Calculated properties

[DFT (r2SCAN)] Ca2AsF [Pmmn]: static dielectric constant κ = 13.2
[hybrid DFT (HSE06)] samarium yttrium indium telluride (Sm2YIn3Te6) [C2/m] (remark: 4f levels left out): calculated band gap = 0.15 eV
[PBEsol+DMFT] Ta6Nb [C2/m]: largest paramagnetic-state d-shell local moment at long times = 0.123 μ_B, maximum instantaneous local moment of a d shell = 1.730 μ_B, quasiparticle mass renormalisation = 1.017
[DFT (r2SCAN)] Sc8O2N [P-3m1]: plasma frequency ωp = 1.10 eV, √⟨v_F²⟩ = 1.49 ×10⁵ m/s, bulk resistivity × electron mean free path = 66.3 ×10⁻¹⁶ Ω m², ħω_p,min = 0.86 eV, max. plasma freq. = 1.47 eV, figure of merit ρλ along the optimal transport axis = 39.1 ×10⁻¹⁶ Ω m²
[r²SCAN+rVV10] indium sulfide (InS) [C2/m]: elastic stiffness constant C11 = 147 GPa, elastic stiffness constant C12 = 38.9 GPa, elastic stiffness constant C13 = 35.5 GPa, elastic stiffness constant C22 = 89.8 GPa, elastic stiffness constant C23 = 17.4 GPa, elastic stiffness constant C33 = 28.0 GPa
[hybrid DFT (HSE06)] Mg2Ta2O7 [C2/m], -1% uniaxial strain along [100]: optical absorption threshold at 10 per micron = 6.102 eV, reflectance R at λ = 589 nm = 8.908 %, n at 589 nm = 1.851, Im(ñ) at 589 nm = 0.000, n at 193 nm = 2.527, Im(ñ) at 193 nm = 0.467
[HSE06 with r²SCAN's spin-orbit shift] bilayer with GaS on top of WTe2: calculated energy gap of WTe2 = 1.14 eV, calculated energy gap of GaS = 3.30 eV
[DFT (r2SCAN)] AgSnP14 [Pnma]: N(EF) = 0.25 per eV per atom
[r²SCAN with spin–orbit coupling] BSeF [R3m]: spin splitting of the valence band = 0.00 meV, magnitude of the conduction-band spin splitting = 0.00 meV, spin-splitting strength α in the conduction band = 0.23 eV Å
[the study of a defect (r²SCAN, against HSE06's band edges)] lanthanum bismuth oxide (LaBiO4) [C2/c], interstitial H atom: E_f(defect) at EF = (EV + EC)/2 for the most favorable chemical potentials = -0.51 eV
[evGW0@r²SCAN] ordered InP0.5As0.5 [P21/m]: calculated band gap = 0.68 eV
[DFT (r2SCAN)] YZn4Si2 [Cmmm]: ρλ product along the least favorable axis = 22.6 ×10⁻¹⁶ Ω m²
[r²SCAN+rVV10] ordered Ga0.5Al0.5P [P-4m2]: lattice thermal conductivity along the a axis at room temperature from the Boltzmann transport equation with r2SCAN = 58.17 W/m·K, lattice contribution to the thermal conductivity along b at room temperature (Boltzmann transport, r2SCAN meta-GGA) = 58.17 W/m·K, κph ∥ c (300 K, BTE, r2SCAN) = 44.71 W/m·K, Λ50 at room temperature (phonon BTE, r2SCAN) = 437.2 nm, isotope-pure κph at room temperature, averaged over directions (BTE, r2SCAN) = 55.18 W/m·K, Γ_4ph/Γ_total of heat-carrying phonons (r2SCAN+vdW, 300 K) = 6.03 %
[DFT (r2SCAN)] KRbLaSbSe4 [P2/m]: calculated band gap = 1.55 eV
[DFT (r2SCAN)] intermetallic Fe3Pt4Ni [Pmma], Mn dopant on a Fe site (site 2 of 3), 1-in-12 replacement (remark: doubtful: the cells may differ in a second way, such as a distortion that only some of them made, so their differences needn't come from the stated change): N(E) within ~0.4 eV of EF = 0.612 states/eV per atom
[DFT (r2SCAN)] scandium gallium silicide (Sc2Ga3Si2) [C2/m]: average atomic basin volume of scandium from Bader analysis = 11.5 Å3, average atomic basin volume of gallium from Bader analysis = 18.1 Å3, average atomic basin volume of silicon from Bader analysis = 20.8 Å3
[r²SCAN+rVV10] BiInSe3 [R3m]: cell volume per atom = 27.2 Å^3/atom
[DFT (r2SCAN)] intermetallic YSc3Rh [Pmmn]: elastic stiffness constant C11 = 106 GPa, elastic stiffness constant C12 = 32.1 GPa, elastic stiffness constant C13 = 47.6 GPa, elastic stiffness constant C22 = 90.6 GPa, elastic stiffness constant C23 = 51.2 GPa, elastic stiffness constant C33 = 93.1 GPa
[r²SCAN+rVV10] Pu2Cl8F [P-1]: cell volume per atom = 25.0 Å^3/atom
[r²SCAN-L] intermetallic RhPdAgIn [F-43m] (remark: doubtful: it includes the strain energy of another functional's geometry): E_form = -0.28 eV per atom
[PBEsol+DMFT] chromium tungsten nitride (CrWN2) [Cm], H dopant on a N site (site 2 of 2), 1-in-16 replacement: largest paramagnetic-state d-shell local moment at long times = 2.500 μ_B, maximum instantaneous local moment of a d shell = 2.849 μ_B
[DFT (r2SCAN)] intermetallic Mn2Ni9Al [P4/mmm]: ρλ product along the least favorable axis = 12.7 ×10⁻¹⁶ Ω m², spin polarisation of the current = 56 %
[DFT (r2SCAN)] Ir2SnSb [Pmc21]: compression modulus = 148 GPa
[DFT (r2SCAN)] zirconium tin selenide (ZrSn2Se4) [Pbam]: ρ = 5.04 g/cm3, energy relative to competing phases = 27 meV per atom, cohesive energy Ec = 4.10 eV per atom
[DFT (r2SCAN)] intermetallic HfCu6Al [Pmm2]: cell volume per atom = 13.0 Å^3/atom
[DFT (r2SCAN)] CrSbS [P213]: elastic stiffness constant C11 = 171 GPa, elastic stiffness constant C12 = 36.7 GPa, elastic stiffness constant C44 = 47.5 GPa
[hybrid DFT (HSE06)] h-BN, complex formed by an Al dopant on a B site and an Al dopant on a B site (remark: Al_B–Al_B(-1) has rearranged away from the named sites; shallow levels aren't counted): lowest stable charge state q_min = -1 e
[DFT (r2SCAN)] intermetallic NiRuPt6 [C2/m]: plasma frequency ωp = 4.41 eV, √⟨v_F²⟩ = 3.18 ×10⁵ m/s, bulk resistivity × electron mean free path = 9.43 ×10⁻¹⁶ Ω m², ħω_p,min = 4.29 eV, max. plasma freq. = 4.47 eV, figure of merit ρλ along the optimal transport axis = 9.14 ×10⁻¹⁶ Ω m²
[MACE-MPA-0 (machine-learned potential)] intermetallic YPt2Cu2 [I4/mmm], (100) face, slab thickness = 7.5 Å: surface energy γ = 1.31 J/m2
[DFT (r2SCAN)] barium gold indium silicide (Ba2Au4InSi3) [P-4m2]: elastic stiffness constant C11 = 115 GPa, elastic stiffness constant C12 = 53.8 GPa, elastic stiffness constant C13 = 67.6 GPa, elastic stiffness constant C33 = 115 GPa, elastic stiffness constant C44 = 41.0 GPa, elastic stiffness constant C66 = 29.9 GPa
[DFT (r2SCAN)] MnMoO4 [Pnma]: modulus of rigidity (G) = 27 GPa, elastic modulus = 70 GPa
[r²SCAN+D3(BJ)] BiSeI [P21/m], nanosheet, 2-layer: cleaving energy = 0.22 J/m2